Within PBEsol, LuRh3B [Pm-3m] is found to have a unit cell volume (5 atoms) of 69.98 Å³ and a volume per atom of 14.00 Å³. Within PET-MAD-S 1.6 (machine-learned potential), monoclinic Y4Cu4Se3STe4 [Pm] is found to have a cell volume V of 420.2 Å³ and a number of atoms in the cell of 16. Within rev-vdW-DF2, orthorhombic YTe3 [Cmcm] is found to have a unit cell volume (16 atoms) of 479.2 Å³. trigonal Mg2Al2Po5 [P-3m1] was studied in r²SCAN+rVV10, where its unit cell volume equals 293.7 Å³ and its number of formula units Z equals 1.